Simulation summary

orthorhombic SrNiGa₂ (space group Cmcm, #63) by r2SCAN → 44 component of the elastic stiffness tensor in Voigt notation 29.3 GPa, 55 component of the elastic stiffness tensor in Voigt notation 57.0 GPa, 66 component of the elastic stiffness tensor in Voigt notation 23.2 GPa
BaSnTeO6 (space group P-31c), at 600 K by r2SCAN → Λ_median of heat-carrying phonons 13 nm, median group velocity of heat-carrying phonons 2.5 km/s, median relaxation time of heat-carrying phonons 5.5 ps
Fe3NiPt12 (space group P4/mmm) by r2SCAN → 3d-projected electron count per Fe site in the occupied bands 6.4, normalized first moment of the occupied Fe 3d projected density of states about E_F -4.18 eV, 3d-projected electron count per Ni site in the occupied bands 8.7, normalized first moment of the occupied Ni 3d projected density of states about E_F -1.81 eV, 5d-projected electron count per Pt site in the occupied bands 9.0, normalized first moment of the occupied Pt 5d projected density of states about E_F -3.69 eV
Cs2GeCl6 (space group Fm-3m), Ge vacancy by r2SCAN+rVV10 with HSE06 band edges → N_unpaired (q = +2) 0.00, N_unpaired (q = +1) 1, N_unpaired (q = 0) 0.00, N_unpaired (q = -1) 1, N_unpaired (q = -2) 0.00